Calculated properties

compound	space group	theory	ΔE_hull [meV per atom]	calculated density [g/cm³]
Ga2TiF6	P-3m1	r2SCAN+U+rVV10	181	3.34
Rb₂KMn₃Br₉	R-3m, No. 166	r2SCAN+U+rVV10	22	3.99